First-principles data

- SnInCuSe4 in I-4: PET-OMat-S (machine-learned potential) volume of the conventional unit cell 391.3 Å³, number of atoms in the cell 14
- CsCl-type RuSi: PBEsol volume of the conventional unit cell 24.76 Å³, number of atoms in the cell 2
- YNaSSe in R3m: HSE06 volume of the conventional unit cell (hexagonal axes) 289.6 Å³, number of atoms in the cell 12, volume per atom 24.14 Å³
- PdCoTi2La in I4mm: PBEsol volume of the conventional unit cell (Z = 2) 185.5 Å³, volume per atom 18.55 Å³
- Ni: PBEsol volume of the conventional unit cell (4 atoms) 41.55 Å³, volume per atom 10.39 Å³
- SiSbI in P3m1: rev-vdW-DF2 volume of the conventional unit cell (Z = 1) 86.79 Å³
- antifluorite PtK2Cl6: rev-vdW-DF2 volume of the conventional unit cell (Z = 4) 922.5 Å³, volume per atom 25.63 Å³
- Hf5P6 in C2/m: r2SCAN volume of the conventional unit cell 422.8 Å³, number of formula units Z 2
- CrBaS2O8 in R-3: r2SCAN volume of the conventional unit cell (hexagonal axes) 465.0 Å³, number of formula units Z 3, volume per atom 12.92 Å³
- β-Li3Sb: revTPSS volume of the conventional unit cell 272.8 Å³, number of atoms in the cell 16
- Sb8Se3 in R-3m: r2SCAN+D4 volume of the conventional unit cell (hexagonal axes) 971.2 Å³, number of atoms in the cell 33
- Bi4PtMg10 in I4/m: r2SCAN+rVV10 volume of the conventional unit cell (Z = 2) 793.8 Å³, volume per atom 26.46 Å³